Calculated properties

formula; space group; system; functional; phonon-limited electrical resistivity at 300 K [μΩ cm]; r2SCAN electron-phonon resistivity at 300 K in the lowest-resistivity direction, including any SOC correction [μΩ cm]; resistivity anisotropy ρ_max/ρ_min (r2SCAN, with any spin-orbit correction); r2SCAN electron mean free path at 300 K, including any spin-orbit correction [nm]; electron transport relaxation time τtr at 300 K (Drude model, r2SCAN, incl. any SOC correction) [fs]; electrical resistivity of a square nanowire 8 nm wide at 300 K (r2SCAN, with any SOC correction) [μΩ cm]
Hf-Al compound HfAl₂; #227; spin-orbit: if heavy; the Boltzmann equation for a metal (on r2SCAN's electron-phonon coupling, with PBEsol's spin-orbit correction); 31.15; 31.15; 1.00; 33.4; 52.6; 113.1